Computed values

* TiMoS3Se (Cm): r2SCAN+rVV10 mean distance between the molybdenum site and the 6 closest atoms 2.444 Å